DFT results

Crystal & Symmetry & Case & Method & Remark & Result & measured \\
\hline
monoclinic lithium periodate (LiIO$_4$) & P2$_1$/c & - & DFT (r2SCAN) & - & elastic constant (C44) 15.3 GPa; elastic constant (C55) 17.5 GPa; elastic constant (C66) 16.9 GPa; elastic constant (C15) -3.1 GPa; elastic constant (C25) 1.7 GPa; elastic constant (C35) -10.7 GPa & - \\
CuAl$_2$(110) on AuSn(10$\bar{1}$1) & - & - & r2SCAN+rVV10 & - & work of separation 1.92 J/m²; shortest distance across 2.48 Å; contact potential -0.208 eV & - \\
FeNi2Ir & Pmmn & - & DFT (r2SCAN) & - & site moments (Fe) 3.17 μB; site moments (Ni) 0.85 μB; site moments (Ir) 0.78 μB & - \\
Ti2RuSi & I4/mcm & - & DFT (r2SCAN) & - & density 6.16 g/cm³; energy above competing phases 283 meV/atom; cohesive energy 5.65 eV/atom; states at Fermi level 0.68 per eV per atom & - \\
orthorhombic lead(II) oxide & - & lead interstitial ($\mathrm{Pb_{i}}$), in the growth that favours it most & r2SCAN+rVV10 with HSE06 band edges & further charges may be stable & formation energy with Fermi level at valence band top (charge +4) -1.41 eV; formation energy with Fermi level at valence band top (charge +3) -0.94 eV; formation energy with Fermi level at valence band top (charge +2) -0.33 eV; formation energy with Fermi level at valence band top (charge +1) 1.72 eV; formation energy with Fermi level at valence band top (charge 0) 3.85 eV & - \\
bixbyite indium(III) oxide & - & oxygen-oxygen pair ($\mathrm{O_{i}}$–$\mathrm{O_{i}}$) & hybrid DFT (HSE06) & - & metastable transition level above valence band (-1/-2) 1.95 eV; metastable transition level below conduction band (-1/-2) 0.65 eV & - \\
C15H12O4 & P21 & - & r2SCAN+rVV10 & - & hole mass (along b) 4.3 m_e; hole mass (at 2° from c) 5.7 m_e & - \\
trigonal CuPtSe$_2$ & P$\bar{3}$m1 & - & r2SCAN+rVV10 & - & net magnetic moment 0.00 μB/atom & - \\
moganite (silica) & C2/c & +3% uniaxial strain along [100], other dimensions held & HSE06+BSE & - & binding energy of the lowest direct exciton 1.162 eV; refractive index at 589 nm with excitons 1.591 & unstrained SiO2 (quartz, P3121): refractive index = 1.542 (single crystal, at 589.3 nm, birefringent); unstrained SiO2 (α-quartz, P3121): exciton binding energy = 0.6 eV (single crystal, approximate, absorption edge minus first exciton peak) \\
cubic CaRh$_2$O$_4$ & Fd$\bar{3}$m & - & DFT (r2SCAN) & - & formation energy -1.60 eV/atom & - \\
orthorhombic ordered Sr$_{0.5}$Ca$_{0.5}$Au & Amm2 & - & DFT (r2SCAN) & - & formation energy -0.82 eV/atom & - \\
cubic Mo$_3$Al$_2$N (211) surface & P4$_1$32 & - & DFT (r2SCAN) & - & surface energy 1.95 J/m2 & - \\
orthorhombic CaYNi$_4$In$_2$ & Pmm2 & - & DFT (r2SCAN) & - & colour CIELAB (L*) 80; colour CIELAB (a*) 3; colour CIELAB (b*) 5; colour CIELAB (C*) 6 & - \\
cubic lithium hexahydridoplatinate(IV) (Li$_2$PtH$_6$) & Fm$\bar{3}$m & - & DFT (r2SCAN) & - & volume 8.3 Å³/atom & - \\
orthorhombic Zr$_3$NiGe$_2$ & Pnma & - & DFT (r2SCAN) & - & mean Bader charge (Zr) 1.39 e; mean Bader charge (Ni) -1.05 e; mean Bader charge (Ge) -1.56 e & - \\
orthorhombic Ni$_2$IrB & Cmcm & - & DFT (r2SCAN) & - & elastic constant (C11) 394 GPa; elastic constant (C12) 238 GPa; elastic constant (C13) 234 GPa; elastic constant (C22) 376 GPa; elastic constant (C23) 226 GPa; elastic constant (C33) 316 GPa & - \\
Ba4GaSbO8 & Cmmm & - & DFT (r2SCAN) & - & elastic constant (C44) 40.7 GPa; elastic constant (C55) 45.0 GPa; elastic constant (C66) 40.1 GPa & - \\
tetragonal Ni$_5$AlSb & P4/mmm & - & DFT (r2SCAN) & - & interband ε2 (3 eV) 9.8; interband ε2 (5 eV) 7.6 & - \\
monoclinic KAuBr$_3$ (100) surface & C2/m & 10.8 Å film & PET-OMat-S+D3(BJ) (machine-learned potential) & - & surface energy 0.23 J/m2 & - \\
hexagonal Mg$_6$PdGa$_2$ & P$\bar{6}$2m & - & DFT (r2SCAN) & - & colour CIELAB (L*) 91; colour CIELAB (a*) 0.00; colour CIELAB (b*) 2; colour CIELAB (C*) 2 & - \\
triclinic C$_{38}$H$_{12}$F$_{10}$N$_4$ & P$\bar{1}$ & - & r2SCAN+rVV10 shifted to the HSE06 gap & - & calculated onset above band gap 0.14 eV; onset of direct absorption at 10 per μm 2.15 eV; direct absorption at 589 nm 0.00 per μm; efficiency of an ideal solar cell 0.5 μm thick by direct absorption 18.9 % & - \\
rhombohedral SrPd$_4$In$_2$Ga & R$\bar{3}$m & - & DFT (r2SCAN) & - & electrons per atom (filled shells, Pd 4d) 9.4; band centre from the Fermi level (filled shells, Pd 4d) -3.16 eV; electrons per atom (filled shells, In 5s) 1.2; band centre from the Fermi level (filled shells, In 5s) -5.97 eV; electrons per atom (filled shells, In 5p) 2.2; band centre from the Fermi level (filled shells, In 5p) -2.84 eV & - \\
cubic elpasolite Cs$_2$KInCl$_6$ & - & - & r2SCAN+rVV10 & - & bulk modulus 22 GPa & - \\
α-aluminum oxide & - & yttrium-oxygen pair ($\mathrm{Y_{Al}}$–$\mathrm{O_{i}}$) & hybrid DFT (HSE06) & shallow levels aren't counted & highest stable charge 2 e & - \\